Simulation summary

| formula | space group | case | functional | remark | result |
|---|---|---|---|---|---|
| BaTe$_{3}$ | P$\bar{4}$2$_{1}$m | - | r²SCAN+rVV10 shifted to the HSE06 gap | - | n$_{∞}$ 3.36; ε$_{∞}$ 11.3; index of refraction n for 589 nm light 4.55; Δn(λ → ∞) 0.170; birefringence value (Δn) at λ = 589 nm 0.686; direct optical absorption onset E$_{onset}$ at 1 μm⁻¹ 1.72 eV |
| Cu$_{6}$As$_{4}$S$_{9}$ | P1 | interstitial H atom | DD-RSH-CAM | - | transition level (+1/-1) above E$_{v}$ 0.52 eV; transition level (+1/-1) below E$_{c}$ 0.76 eV |
| Na5BrI4 | I4/mmm | (100) surface, 9.0 Å film | HSE06 | - | CBM depth below vacuum 2.1 eV |
| ZnGaInO$_{4}$ | P2/m | defect pair of a N-on-O substitution and a Ga-site vacancy, an ordered alloy | HSE06 | the host may rearrange around N_O–v_Ga(+4); N_O–v_Ga(+4) may not be converged | μ$_{spin}$(q = +4) 0 Bohr magnetons |
| NpPb$_{2}$SrO$_{6}$ | R3 | - | r2SCAN | - | electron effective mass in the ab plane 13 m₀; conduction-band effective mass along c 25 m₀ |
| SrGaAsO | P63mc | - | r2SCAN | - | energy above hull (E$_{hull}$) 0.0 meV/atom; cohesive energy per atom 4.39 eV/atom; crystallographic density D$_{x}$ 4.97 g/cm3 |
| MgZnF4 | C2/m | - | HSE06 | - | calculated band-gap energy 7.4 eV |
| TaLiO$_{3}$ | - | diffusion of interstitial H, rhombohedral, q = +1 | RPA+ on r²SCAN's orbitals | this method missed its lab check | activation energy for migration along [1 $\bar{1}$ $\bar{1}$] 0.54 eV |